First-principles data

γ-AlTi [P4/mmm] ((001)-plane biaxial strain: -1.5%) was studied in GGA-PBE, where its N(E) within ~0.2 eV of E_F equals 0.909 states/eV per atom, its average v_F equals 3.736 10⁵ m/s, its Drude plasma energy ħω_p averaged over directions equals 4.955 eV, its in-plane Drude plasma frequency equals 5.152 eV, its free-carrier plasma energy in the c direction equals 4.535 eV and its ρ_0λ averaged over transport directions equals 8.518 10⁻¹⁶ Ω m².
AgYS2 [Fd-3m] was studied in r²SCAN, where its electron effective mass m* equals 0.87 m₀.
Within VASP (PBEsol with hybrid band edges), WS2 with Nb impurities at 10^20.54 cm⁻³, grown at 1100 °C under conditions corresponding to 0.6 on a scale from anion-poor (0) to anion-rich (1) is found to have a common logarithm of the number of holes per cubic centimeter of 20.54, an acceptor level above the valence band maximum of 0.186 eV and a supersaturation expressed as a chemical potential difference of 0.114 eV.
Within PET-OMAD-S (machine-learned potential), TaVN2 [P3m1] is found to have an isotropic shear modulus μ (Hill approximation) of 53.34 GPa, a Hill Young's modulus E_H of 149.0 GPa, an elastic tensor component C11 of 334.8 GPa, an elastic tensor component C12 of 246.4 GPa, an elastic tensor component C13 of 157.5 GPa and an elastic tensor component C33 of 377.6 GPa.
Within r²SCAN, Lu2Ni3Si [P63/mmc] is found to have a magnetic moment of 0.00 μB per atom.
Within rev-vdW-DF2, BN [P-6m2] ((0001)-plane biaxial strain: -1.5%) (remark: doubtful) is found to have a hole conductivity effective mass (directional harmonic mean) of 0.895 m₀.
Po2Ru [Pnnm] was studied in r²SCAN+rVV10, where its magnetic moment equals 0.00 μB per atom.
The (11-20) surface of In2PAs [P3m1] (8.6 Å film) was studied in WC, where its surface ionisation energy equals 5.19 eV.